r²SCAN with HSE06 band edges gives Ge(001) with a Lu overlayer an Ec − EF at the interface of 0.0322 eV and an EF − Ev at the interface of 0.620 eV.
r²SCAN+rVV10 with HSE06 band edges predicts that SnO monolayer/VN(100) (remark: this method failed a lab check: a barrier's change between two contacts, against spectra) has an Ec − EF at the interface of 1.417 eV and an EF − Ev at the interface of 2.572 eV.
r²SCAN+rVV10 with HSE06 band edges gives hexagonal AlN(101̄0) with a bcc Li(110) overlayer (remark: this method failed a lab check: a barrier's change between two metals on one substrate) an Ec − EF at the interface of 2.57 eV and an EF − Ev at the interface of 3.08 eV.
r²SCAN with HSE06 band edges gives H-terminated diamond(001) with a Pd₂Ge overlayer (remark: this method failed its lab check) an Ec − EF at the interface of 4.92 eV and an EF − Ev at the interface of 0.38 eV.